Computed values

formula	symmetry	case	method	remark	result
Sr6PtAu5	Cmmm	-	r2SCAN meta-GGA	-	ΔH_f -0.77 eV atom⁻¹
In(101)/Ba2NF(10-14)	-	-	r²SCAN+rVV10	-	closest atomic contact across the interface 2.18 angstrom; interface dipole 2.59 eV
KNaPuBr6	P-31c	-	r²SCAN+U	-	opposite-spin valence band edge below the VBM 0.18 eV; opposite-spin conduction band edge above the CBM 1.17 eV
Nd(0001) on a RuAl2(111) substrate	-	-	r²SCAN+rVV10 with HSE06 band edges	this method failed a lab check: a barrier's change between two metals on one substrate; 4f levels left out	Schottky barrier Φ_n 0.846 eV; Schottky barrier Φ_p -0.252 eV
Zr6RhPt	I4/mmm	-	r2SCAN meta-GGA	-	(ρλ)_max (worst transport axis) 15.6 ×10⁻¹⁶ Ω m²
C18H24CuN12O10V2	P-1	-	r²SCAN+rVV10	-	m*_DOS (electrons) 14 m_0; effective density of states at the conduction band edge at 300 K 1.3e+21 per cm³; splitting between the lowest CB and the next like-spin CB 0.93 eV; energy of the opposite-spin conduction band minimum above the CBM 0.94 eV; hole effective mass m_p* 31 m_0; valence-band density-of-states effective mass 7.0 m_0
Fe71Nb12P17 metallic glass (at.%)	-	-	r2SCAN meta-GGA	a learned potential made the glass; this method failed its lab check	phononic thermal conductivity k_ph at 300 K 0.82 W/(m K)
MgIrAl	P-62m	-	r2SCAN meta-GGA	-	imaginary part of the interband dielectric function at 3 eV 13; imaginary part of the interband dielectric function at 5 eV 5.7
Co4(CN2)N3	P-4m2	double counting: fixed, bands: r2scan, kelvin: 600	r²SCAN+DMFT at 600 K with a fixed double counting	-	magnetic-ion character at the poorer band edge in DMFT, set to 0 if gapless or if a wide band determines the gap 0.00 %
SrRuO3(100)/NiAl(110)	-	-	r²SCAN+rVV10	-	work of separation per unit area 1.85 J m⁻²; closest atomic contact across the interface 1.81 angstrom; work function difference (SrRuO3 minus NiAl) -0.02 eV
RhSbS3	Pnma	Rh_i center	r²SCAN with HSE06 band edges	further charges may be stable	ZPL energy for hole capture by the +1 charge state 0.65 eV; lattice relaxation energy for hole capture by the +1 charge state 0.16 eV; free-to-bound emission peak (radiative hole capture, initial q = +1) 0.49 eV; full width at half maximum of the emission band at 300 K for hole capture at charge +1 0.22 eV
Ti2CoZn	P4/mmm	(110) facet, 6.3-Å-thick slab	SOGGA	-	electron work function 4.23 eV